Calculated properties

Compound, Space group, System, Theory, Remark, Result, expt.
K2VO2F3(001) surface, Pnma, "top layer K, then F, from the bulk band edges", hybrid DFT (HSE06), -, surface electron affinity (EA) 1.53 eV, -
Na4TlI5, Immm, "(010) surface, 13.2 Å film", hybrid DFT (HSE06), -, surface electron affinity (EA) 1.89 eV, -
Cu2SiSe3(100) surface, Cmc21, "top layer CuSe, then SiSe, from the bulk band edges", hybrid DFT (HSE06), -, surface electron affinity (EA) 3.66 eV, -
MgNb2S4(100) surface, Pnnm, "top layer a half layer of MgNb2, then 2 S, 2 S, MgNb2 and 2 S, from the bulk band edges", DFT (r2SCAN), -, surface electron affinity (EA) 3.44 eV, -
MnTaO4(011) surface, P2/c, "top layer O, then Mn, from the bulk band edges", r²SCAN+U, -, surface electron affinity (EA) 5.07 eV, -
Ca3SiO(010) surface, Pnma, "top layer a half layer of Ca, then O, from the bulk band edges", DFT (r2SCAN), "The ionisation energy lies outside the usual range, so it may be wrong", surface electron affinity (EA) 1.22 eV, -
Al2SiO4F2(110) surface, Pnma, "top layer a half layer of O, then Al, O, O, SiF2, AlO, AlO, SiF2, O, O, Al, 2 O and Al, from the bulk band edges", hybrid DFT (HSE06), -, surface electron affinity (EA) 0.93 eV, -
Ba3Cr2WO9, P63/mmc, "(10-12) surface, ending in half a plane of Ba over BaO2, from the bulk band edges", hybrid DFT (HSE06), -, surface electron affinity (EA) 0.94 eV, -
Sr4Bi2O(001) surface, I4/mmm, "top layer Sr, then Bi, from the bulk band edges", r²SCAN+rVV10, -, surface electron affinity (EA) 2.58 eV, -
Ba3SnP3(001) surface, P21/c, "top layer Ba, then Ba and Sn, from the bulk band edges", hybrid DFT (HSE06), -, surface electron affinity (EA) 1.46 eV, -
C7H6CuMo2N4O7, P-1, "(102) surface, ending in O over O and OH, from the bulk band edges", hybrid DFT (HSE06), -, surface electron affinity (EA) 4.62 eV, -
Cs(NH3)OH, P21/c, "(001) surface, ending in H (out of CsH2) over H, N, half a plane of H, N, H, Cs, half a plane of H, H, CsH (out of CsH2) and H, from the bulk band edges", hybrid DFT (HSE06), -, surface electron affinity (EA) -0.70 eV, -
Pb3CdS2Se2(11-20) surface, R-3m, 8.3 Å thick layer, hybrid DFT (HSE06), -, surface electron affinity (EA) 3.13 eV, -
BiMgO3(001) surface, P21/c, "top layer MgO, then MgO, from the bulk band edges", DFT (r2SCAN), -, surface electron affinity (EA) 4.39 eV, -
Ba4FeTaO8(010) surface, Cmmm, "top layer Ba2O2, then FeTaO4, from the bulk band edges", r²SCAN+U, -, surface electron affinity (EA) 0.94 eV, -
CdS (cadmium sulfide), R3m, "(01-12) face, top layer a half layer of S, then Cd and Cd, from the bulk band edges", hybrid DFT (HSE06), -, surface electron affinity (EA) 4.77 eV, CdS (P63mc): surface electron affinity 4.5 eV (approximate value)
Cd3ZnSe4, P-43m, "(110) surface, ending in Se over 2 Cd, from the bulk band edges", r²SCAN+rVV10, -, surface electron affinity (EA) 4.80 eV, -
Rb3LaCl6(010) surface, C2/m, 16.0 Å thick layer, hybrid DFT (HSE06), -, surface electron affinity (EA) 1.76 eV, -
AgHg2BS4(110) surface, Pmn21, "top layer Ag, then S, from the bulk band edges", DFT (r2SCAN), -, surface electron affinity (EA) 4.57 eV, -
MgRh2SnO6(10-11) surface, R3, "top layer a half layer of O, then Rh, O, O and Sn, from the bulk band edges", DFT (r2SCAN), -, surface electron affinity (EA) 4.22 eV, -
DyPS4(112) surface, I41/acd, "top layer S, then a half layer of S and S, from the bulk band edges", DFT (r2SCAN), 4f levels left out, surface electron affinity (EA) 4.28 eV, -
wurtzite ZnSe, P63mc, "(21-30) surface, ending in ZnSe over ZnSe, from the bulk band edges", hybrid DFT (HSE06), -, surface electron affinity (EA) 3.79 eV, ZnSe (F-43m): surface electron affinity 4.09 eV (approximate value)
Mg4CdTe5(11-20) surface, R3m, 6.8 Å thick layer, DFT-PBEsol, -, surface electron affinity (EA) 3.53 eV, -
cubic calcium fluoride(311) surface, -, 6.5 Å thick layer, SG4, -, surface electron affinity (EA) 1.63 eV, -
BSe (boron monoselenide), -, "2D sheet, 2L, θ = 180°, Se atop Se", DFT (LDA), -, electron affinity (EA) 3.30 eV, -
Ruddlesden-Popper Ba3Zr2S7(001) surface, I4/mmm, "top layer S, then Ba, from the bulk band edges", hybrid DFT (HSE06), -, surface electron affinity (EA) 3.50 eV, -
Cs2BaCd2Te4(010) surface, C2/m, 4.7 Å thick layer, hybrid DFT (HSE06), -, surface electron affinity (EA) 1.99 eV, -
AgSnCl3, R-3, "(0001) surface, 12.0 Å film", HSE12s, -, surface electron affinity (EA) 3.41 eV, -
LaCoSeO6(10-10) surface, P312, "top layer Co, then 2 O, from the bulk band edges", r²SCAN+U, -, surface electron affinity (EA) 3.83 eV, -